DFT results

PBEsol+DMFT gives CsRbLaRuO₆ (space group F4̄3m) a largest lasting moment of a d shell in the paramagnet of 0.509 μB, a largest instantaneous moment of a d shell of 1.763 μB and a mass enhancement of the quasiparticles of 1.256.